r2SCAN+rVV10 predicts that Zn3SbI3 [Pm] has an E<sub>hull</sub> of 13 meV atom⁻¹, a cohesive energy (E<sub>coh</sub>) of 2.18 eV atom⁻¹, a density ρ of 5.00 g/cm^3 and a DFT+SOC formation energy of -0.425 eV atom⁻¹.
r2SCAN meta-GGA predicts that Nb<sub>4</sub>AlSiC<sub>2</sub> [P-6m2] has an atomic volume of 14.2 A^3/atom.
r2SCAN meta-GGA predicts that SrCu<sub>12</sub> [I4/mmm] has an unscreened free-carrier plasma energy ħω_p of 5.35 eV, a minimum principal-axis bare plasma energy ħω_p,min of 4.65 eV, a lowest bulk plasmon energy of 7.73 eV, a Q<sub>LSP</sub> (−ε′/ε″) at 633 nm of 0.91, a solar absorptance at zero transmittance of 27 % and a T<sub>vis</sub> of a 10 nm film of 34 %.
r2SCAN meta-GGA predicts that La<sub>4</sub>ZnGa<sub>2</sub> [R-3m] (remark: metallic, and in good metals electrons carry most of the heat) has a K/μ of 2.66, a longitudinal speed of sound of 3.26 km/s, a shear-wave speed c<sub>s</sub> of 1.63 km/s, a Debye sound velocity v<sub>D</sub> of 1.83 km/s, a θ<sub>D</sub> of 176 K and an amorphous limit of the lattice thermal conductivity of 0.38 W/mK.
r2SCAN meta-GGA gives RaPtCm<sub>2</sub>O<sub>5</sub> [P4/mbm] an E<sub>hull</sub> of 0.0 meV atom⁻¹, a cohesive energy (E<sub>coh</sub>) of 5.96 eV atom⁻¹, a density ρ of 12.1 g/cm^3, a net magnetic moment of 0.00 μB per formula unit and a DFT+SOC formation energy of -2.732 eV atom⁻¹.
r2SCAN meta-GGA predicts that Ag2HgSiS4 [Pmn21] has a one-dimensional r.m.s. amplitude of vibration of silver atoms at 298 K of 0.190 Å, a one-dimensional r.m.s. amplitude of vibration of mercury atoms at 298 K of 0.184 Å, a one-dimensional r.m.s. amplitude of vibration of silicon atoms at 298 K of 0.108 Å and a one-dimensional r.m.s. amplitude of vibration of sulfur atoms at 298 K of 0.133 Å.
r2SCAN+rVV10 predicts that cesium hexachloroplumbate(IV) [Fm-3m] has an E<sub>hull</sub> of 0.0 meV atom⁻¹, a cohesive energy (E<sub>coh</sub>) of 3.08 eV atom⁻¹, a density ρ of 4.09 g/cm^3 and a DFT+SOC formation energy of -1.665 eV atom⁻¹.
r2SCAN + spin-orbit coupling predicts that zinc phosphorus triselenide [R-3] has an a-axis electrical conductivity per relaxation time σ/τ of the undoped material at 900 K of 0.00036 ×10¹⁸ per Ω m s and a σ<sub>c</sub>/τ (undoped, 900 K) of 5.6e-05 ×10¹⁸ per Ω m s.
r2SCAN+U gives orthorhombic La<sub>2</sub>CoO<sub>4</sub> [Cmce] a density ρ of 6.83 g/cm^3 and a formation energy ΔE<sub>cp</sub> relative to the most competing phases of 13 meV atom⁻¹.
evGW0@PBEsol predicts that BeCN<sub>2</sub> [I-42d] (pressure: 12 GPa) has a computed E<sub>gap</sub> of 6.65 eV.
r2SCAN with HSE06 band edges predicts that an oxygen vacancy (V<sub>O</sub>) in 3R delafossite YCuO<sub>2</sub> (under the most favorable growth conditions for the defect) (remark: further charges may be stable) has a defect formation energy with E<sub>F</sub> halfway between the VBM and CBM of 3.97 eV.
r2SCAN+rVV10 predicts that Cs<sub>3</sub>KCl<sub>4</sub> [Cmmm] has an electric field gradient V<sub>zz</sub> at K of 0.43 ×10²¹ V/m², a K-site field-gradient asymmetry parameter of 0.35, a K quadrupolar coupling constant C<sub>Q</sub> (absolute value) of 0.633 MHz and a highest nuclear quadrupole resonance frequency of potassium of 0.323 MHz.
DFT (PBEsol) predicts that Hf3ZrN2 [C2/m] has a magnetization M of 0.00 μB per atom.
r2SCAN+U predicts that MnAl<sub>2</sub>TiO<sub>6</sub> [R3] has an average vibrational frequency of the manganese atoms of 209 cm⁻¹, an average vibrational frequency of the aluminum atoms of 398 cm⁻¹, an average vibrational frequency of the titanium atoms of 332 cm⁻¹ and an average vibrational frequency of the oxygen atoms of 482 cm⁻¹.
r2SCAN meta-GGA predicts that Mg<sub>2</sub>SnGeP<sub>4</sub> [I-4] has an average QTAIM charge of Mg of 1.62 e, an average QTAIM charge of Sn of 1.03 e, an average QTAIM charge of Ge of 0.80 e and an average QTAIM charge of P of -1.27 e.
r2SCAN+U gives BaFe<sub>2</sub>TiO<sub>6</sub> [C2] a ΔH<sub>f</sub> of -2.52 eV atom⁻¹.